When the (321) surface of La4S3 (I-43d) is calculated with r²SCAN, the specific surface energy is 0.94 J m-2. We ran r²SCAN on intermetallic LaCu (R-3m, rhombohedral) (keeping the SrCu lattice) and found that its near-Fermi-level density of states (DOS, window half-width ≈ 0.2 eV) is 0.956 states/eV per atom, its ħω_p,c is 1.893 eV, its ρ × λ (directional average) is 22.82 10⁻¹⁶ Ω m², its bulk resistivity × MFP, basal plane is 20.12 10⁻¹⁶ Ω m² and its ρ0 × λ (∥ c) is 31.16 10⁻¹⁶ Ω m².